Computed values

patrónite (VS4) | r2SCAN+rVV10 with independent particles and HSE06's gap, at long wavelengths | independent-particle birefringence Δn in the long-wavelength limit 0.240 | static refractive index in the independent-particle approximation 2.54